First-principles data

Q: What does r2SCAN give for PbTi3O7 (space group P21/m)?
A: The bulk modulus B is 151 GPa.

Q: What does r2SCAN give for HfZr4N6 (space group C2/m)?
A: The bulk modulus B is 222 GPa.

Task: estimate the r2SCAN result for Sc6CrSb2 (space group P-62m).
Answer: bulk modulus B 69 GPa

Task: estimate the r²SCAN+rVV10 result for Ca4NTe2 (space group I4/mmm).
Answer: bulk modulus B 48 GPa

Task: estimate the SevenNet-l3i5 (machine-learned potential) result for MoPt7 (space group P-6m2).
Answer: bulk modulus B 259 GPa

Q: What does r2SCAN give for La2NiSn (space group Pnma)?
A: The bulk modulus B is 54 GPa.

Task: estimate the r2SCAN result for La3Mg2Ag (space group P4/mmm).
Answer: bulk modulus B 40 GPa

Q: What does PBEsol give for ZnSc2CSn (space group P4/mmm)?
A: The bulk modulus B is 109 GPa.

Q: What does HSE06 give for HfPdCdAl (space group F-43m)?
A: The bulk modulus B is 130 GPa.

Task: estimate the r2SCAN result for lithium borocarbide (LiBC) (space group P63/mmc).
Answer: bulk modulus B 159 GPa

Task: estimate the MACE-MPA-0 (machine-learned potential) result for Hf2WAl2Ga (space group C2/m).
Answer: bulk modulus B 156 GPa

Task: estimate the r2SCAN result for La2Cu2Al (space group Immm).
Answer: bulk modulus B 56 GPa